Task: estimate the r2SCAN result for BeCdSi₂As₄ in I-4, #82.
Answer: hydrostatic bulk modulus 74.9 GPa

Task: estimate the r²SCAN+rVV10 result for BiSe₂ in C2/m, #12.
Answer: hydrostatic bulk modulus 46.9 GPa

Q: What does r²SCAN+rVV10 give for Sr₂GeSe₃ in C2/c, #15?
A: The hydrostatic bulk modulus is 44.9 GPa.